First-principles data

| Compound | Symmetry | Method | Result |
|---|---|---|---|
| rhombohedral Cs3K2AuBi2 | R-3m | hybrid DFT (HSE06) | calculated band gap 1.12 eV |
| ScGaTeO6 | P-31c | DFT (r2SCAN) | position of the strongest infrared absorption band 508 1/cm; band strength A of the most intense IR absorption 1686 km/mol; total IR intensity 7863 km/mol; highest polar LO phonon frequency 761 1/cm |
| orthorhombic CsSb | P2_12_12_1 | r2SCAN+rVV10 | a-axis hole effective mass 0.38 m_e; mh* along b 3.0 m_e; hole effective mass along the c axis 10 m_e |
| monoclinic BaSr4N2Se2 | C2/m | DFT (r2SCAN) | D_calc 4.532 g/cc; mean NN distance 2.673 Å; a 14.18 Å; b-axis lattice constant 5.226 Å; β angle of the conventional unit cell 124.6 degrees; average distance from the Se site to its 7 nearest neighbors 3.222 Å |